FePd4Cu4 [#139] by r2SCAN + SOC -> orbital moment of Cu for c-axis magnetisation 0.004 μ_B, orbital moment of Pd for a-axis magnetisation 0.016 μ_B, orbital moment of Cu for a-axis magnetisation 0.004 μ_B
Ti5Co4Ga [#123] by r2SCAN meta-GGA -> C11 247 GPa, C12 95.0 GPa, C13 116 GPa, C33 228 GPa, C44 93.0 GPa, C66 91.0 GPa
HfIrSn [#216] by PET-OMat-S (machine-learned potential) -> lowest zone-center optical phonon frequency (negative if imaginary) 121.1 cm⁻¹
Sc2Si9B36C [#8] by r2SCAN meta-GGA -> average QTAIM atomic volume of Sc 10.9 Å3, average QTAIM atomic volume of Si 12.8 Å3, average QTAIM atomic volume of B 9.0 Å3, average QTAIM atomic volume of C 14.4 Å3
CuAu2Zn [#123] by HSE06 hybrid DFT (remark: doubtful) -> average Fermi velocity 11.48 10⁵ m/s
Pb4SnSe2Te3 [#42], Bi dopant on a Pb site (site 3 of 4), 1 in 12 by HSE06 hybrid DFT -> computed largest Eg near the Fermi energy 0.201 eV, computed gap between the highest occupied and lowest unoccupied levels 0.000 eV
LaAg3Se3 [#148] by r2SCAN+rVV10 -> bulk modulus B 48 GPa
Li3PdPu2Se6 [#12] by r2SCAN meta-GGA -> mean energy of the filled selenium 4p states measured from the Fermi level -2.73 eV
YAgIn2 [I4/mmm] by r2SCAN meta-GGA -> reflectance at a wavelength of 450 nm 63 %, reflectance at a wavelength of 550 nm 62 %, reflectance at a wavelength of 633 nm 61 %, reflectance at a wavelength of 650 nm 61 %
Cr0.25Mn0.75As [P63/mmc], random alloy by r2SCAN meta-GGA -> average magnitude of the local Mn spin moment (atomic spheres) 3.76 μ_B, average magnitude of the local Cr spin moment (atomic spheres) 3.11 μ_B, average magnitude of the local As spin moment (atomic spheres) 0.18 μ_B
Ar [#225], at 4 GPa by r2SCAN+rVV10 -> effective mass of electrons 0.47 m_0 [observed: Ar (solid, Fm-3m) at ambient pressure: electron mass = 0.5 m_e (from Wannier series of Xe impurity, impurity exciton spectra)]
BaMg2AgAu [#107] by r2SCAN meta-GGA -> computed bandgap 0.00 eV
CrNb2Se6 [P-1] by r2SCAN+rVV10 -> magnetic moment 0.00 μB per atom
YSi2(10-10) [P6/mmm]/CuInTe2(001) [I-42d] junction by r2SCAN+rVV10 (remark: this method failed a lab check: work of separation) -> work of separation 1.24 J/m^2
CrHfN2 [#166] by r2SCAN meta-GGA -> formation enthalpy -1.33 eV atom⁻¹
alpha-Al2O3 [R-3c], C on Al's site next to a vacancy of O by r2SCAN meta-GGA (remark: a lower state of C_Al–v_O(+4) may be missing; C_Al–v_O(+4) may not be converged; C_Al–v_O(+3) may not be converged; C_Al–v_O can rearrange into a lower defect) -> transition level (+4/+3) above Ev -0.29 eV
Ca2Zn10Al [#58] by r2SCAN meta-GGA -> mean atomic volume 17.7 A^3/atom
ZnMnF6 [R-3] by r2SCAN+U -> Mn local moment 2.51 μ_B
2H-MoS2, hole-type charge carriers by PBEsol on HSE06 bands -> DOS effective mass including valley degeneracy at room temperature 0.71 m_0, effective DOS at room temperature 1.5 ×10¹⁹ per cm³, modeled Seebeck coefficient at a carrier concentration of 1 × 10¹⁸ cm⁻³ and 300 K 400 μV K⁻¹, highest model-predicted power factor (PF) at room temperature 28 μW/(cm K²), ε∞ 10.7, εs 10.8
AlB2-type CrB2, +3% biaxial strain in the (0001) plane, other dimensions held by DFT-LDA (remark: without LO-TO splitting) -> top zone-centre optical mode 834 cm⁻¹
SrAs [Pbca] by HSE06 hybrid DFT -> computed bandgap 1.18 eV
SrHfF6 [#14] by r2SCAN meta-GGA -> ε∞ 2.12, ε_ionic 5.11, n 1.46, optical birefringence 0.024, electronic zero-frequency reflectivity R(0) 0.034, electronic dipole polarizability 8.31 Å³ per formula unit
Ba2CaIr4Ge4 [#63] by r2SCAN meta-GGA -> formation enthalpy -0.73 eV atom⁻¹
Sr2YBiO6 [P21/c] by r2SCAN meta-GGA -> strongest IR peak position 266 cm⁻¹, absolute infrared intensity of the most intense band 1013 km/mol, sum of IR intensities 7855 km/mol, highest polar longitudinal optical phonon frequency 646 cm⁻¹
amorphous Co0.73Zr0.05B0.22 by r2SCAN meta-GGA (remark: a learned potential made the glass) -> volumetric mass density 8.173 g/cm³, formation energy per atom -0.024 eV atom⁻¹
SrCa2CuN [#123] by PET-OMAD-S (machine-learned potential) -> lowest zone-center optical phonon frequency (negative if imaginary) 44.74 cm⁻¹
SrLaSe2 [#123] by r2SCAN+rVV10 -> average QTAIM atomic volume of Sr 18.9 Å3, average QTAIM atomic volume of La 24.1 Å3, average QTAIM atomic volume of Se 36.3 Å3
Pnma CoB(110) on Fm-3m MgO(100) by r2SCAN+rVV10 with HSE06 band edges (remark: this method failed a lab check: a barrier's change between two metals on one substrate) -> electron injection barrier 4.07 eV, hole injection barrier 2.62 eV
(0001) HfRu3Ga2 surface [#164], Ru termination above Ga and, on the other side, Ga termination above Ru by r2SCAN meta-GGA -> averaged surface energy E_surf 2.57 J/m^2, azimuthally averaged mean surface stress (tensile > 0) 2.2 N/m
K2Cd2OSe2 [#12], +3% biaxial strain in the (010) plane by vdW-DF-cx -> computed bandgap 1.17 eV
(001) Mg2ThS4 surface [#62] by r2SCAN meta-GGA -> specific surface energy 0.58 J/m^2
Ba2Ir5B4 [Fmmm] by r2SCAN meta-GGA -> average Bader charge of Ba 1.27 e, average Bader charge of Ir -0.52 e, average Bader charge of B 0.01 e